DFT results

With DFT-PBEsol, we obtain for 2H-ScCuO2 (shear strain of +2.25% between the [0001] and [11-20] directions) a calculated E_gap of 2.35 eV. Measurements on unstrained ScCuO2 (phase not stated) find an optical gap of 3.3 eV.
Calculations on BrI in Cmcm with revPBE0 yield a calculated E_gap of 3.00 eV.
Calculations on Zn3GaRhO6 in R3m with DFT-HSE06 yield a calculated E_gap of 2.31 eV.
With GW (G0W0@r2SCAN), we obtain for erbium cobaltite in Pnma (remark: 4f levels left out) a calculated E_gap of 1.69 eV.
With DFT-HSE06, we obtain for NaRbZnS2 in P3m1 a calculated E_gap of 2.04 eV.
Calculations on SrTaTeO6 in P-31c with DFT-HSE06 yield a calculated E_gap of 0.00 eV.
Calculations on MnIn5I7 in Cm with r2SCAN+U+rVV10 yield a calculated E_gap of 1.42 eV.
With DFT-r2SCAN, we obtain for RbIF8 in P4/nmm a calculated E_gap of 2.46 eV.
With DFT-r2SCAN, we obtain for URu4B4 in I41/acd a calculated E_gap of 0.00 eV. Experiment gives URu4B4 (phase not stated) a band gap of 0 eV (a metal, no gap).
With r2SCANh, we obtain for PbLa7GaAl7O24 in P1 a calculated E_gap of 1.50 eV.
With DFT-HSE06, we obtain for Lu2Ni3P4 in P-4m2 a calculated E_gap of 0.00 eV.
Calculations on TaMo4 in R-3m with HISS yield a calculated E_gap of 0.00 eV.
With DFT-HSE06, we obtain for CdMnInCl5 in C2/c a calculated E_gap of 3.83 eV.
Calculations on Ag2ZnIn in P4/mmm with DFT-r2SCAN yield a calculated E_gap of 0.00 eV.
With DFT-HSE06, we obtain for YUPu2N4 in P2/m a calculated E_gap of 0.00 eV.
Calculations on RbK5I6 in C2/m with DFT-HSE06 yield a calculated E_gap of 5.00 eV.
With DFT-HSE06, we obtain for Cu2CdSiO4 in C2/m (fixed Cu2ZnSiO4 cell) a calculated E_gap of 2.48 eV.
With DFT-HSE06, we obtain for RbTlCdO2 in C2/m a calculated E_gap of 2.10 eV.
With r2SCAN+rVV10, we obtain for thallium calcium bromide in Cmcm a calculated E_gap of 4.04 eV.
With vdW-DF2, we obtain for NbBi6O12 in R-3 a calculated E_gap of 0.00 eV.
Calculations on NaBa3SiS3 in I-43m with DFT-r2SCAN yield a calculated E_gap of 1.37 eV.
With DFT-HSE06, we obtain for CsNaOsO4 in I-4 (+2% uniaxial strain along [001]) a calculated E_gap of 2.39 eV.
With DFT-HSE06, we obtain for Ag2BeBr4 in I-42m a calculated E_gap of 3.72 eV.
With DFT-PBEsol, we obtain for AgCuZnPbSe4 in I-4 a calculated E_gap of 0.00 eV.